Calculated properties

crystal  symmetry  functional  result
Sm2O3  C2/m  r2SCAN+rVV10  conventional cell volume 444.0 Å³; number of atoms in the cell 30; volume per atom 14.80 Å³
BeAu2  I4/mmm  GGA-PBE  unit-cell volume (Z = 2) 87.49 Å³
fcc Tc  -  MACE-MPA-0 (machine-learned potential)  cell volume (4 atoms) 58.76 Å³; volume per atom 14.69 Å³
In2SbCl  No. 166  GGA-PBE  unit cell volume (hexagonal axes, 12 atoms) 372.3 Å³; volume per atom 31.03 Å³